Computed values

r²SCAN run on W2Ru5Al (Amm2) finished: cell volume V = 226.0 Å³, number of formula units Z = 2
r2SCAN+D3(BJ) run on C3Se8 (P-1) finished: conventional cell volume = 521.6 Å³, number of atoms in the cell = 22, volume per atom = 23.71 Å³